Calculations on Ni2In on AlGaN2(10-10) with r2SCAN with HSE06 band edges (remark: this method failed its lab check) yield a barrier height ΦBn of 2.22 eV and a barrier height ΦBp of 1.97 eV.
With r2SCAN+rVV10 with HSE06 band edges, we obtain for Pnma SrRuO3(100) on Pnma LaCrO3(100) (remark: this method failed a lab check: a barrier's change between two metals on one substrate) a barrier height ΦBn of 2.70 eV and a barrier height ΦBp of 1.71 eV.
With r2SCAN+rVV10 with HSE06 band edges, we obtain for an α-W(110) contact on tetragonal CuInSe2(101) (remark: this method failed a lab check: a barrier's change between two metals on one substrate) a barrier height ΦBn of 0.00 eV and a barrier height ΦBp of 0.74 eV.
Calculations on Hf2Si on top of Si(110), with Te segregated at the interface with r2SCAN with HSE06 band edges (remark: this method failed its lab check) yield a barrier height ΦBn of 0.27 eV and a barrier height ΦBp of 0.85 eV.
With r2SCAN+rVV10 with HSE06 band edges, we obtain for Cmcm CrB(111) on F-43m ZnS(110) (remark: this method failed a lab check: a barrier's change between two metals on one substrate) a barrier height ΦBn of 0.949 eV and a barrier height ΦBp of 2.45 eV.
With r2SCAN+rVV10 with HSE06 band edges, we obtain for a face-centered cubic Ag(100) contact on cubic RbMnF3(100) (remark: this method failed a lab check: a barrier's change between two metals on one substrate) a barrier height ΦBn of 3.01 eV and a barrier height ΦBp of 2.47 eV.
With r2SCAN+rVV10 with HSE06 band edges, we obtain for a hexagonal Pt2Si3(0001) contact on benitoite-type BaTiSi3O9(0001) (remark: this method failed a lab check: a barrier's change between two metals on one substrate) a barrier height ΦBn of 1.90 eV and a barrier height ΦBp of 3.17 eV.
With r2SCAN with HSE06 band edges, we obtain for CoSn2 on top of GaAs(110) (remark: this method failed its lab check) a barrier height ΦBn of 0.60 eV and a barrier height ΦBp of 0.63 eV.
Calculations on Fm-3m Au(111) on P42/mnm MgH2(101) with r2SCAN+rVV10 with HSE06 band edges (remark: this method failed a lab check: a barrier's change between two metals on one substrate) yield a barrier height ΦBn of 1.85 eV and a barrier height ΦBp of 3.03 eV.
With r2SCAN+rVV10 with HSE06 band edges, we obtain for a perovskite Ti3AlN(110) contact on cubic MgTe2(110) (remark: this method failed a lab check: a barrier's change between two metals on one substrate) a barrier height ΦBn of 0.835 eV and a barrier height ΦBp of 0.907 eV.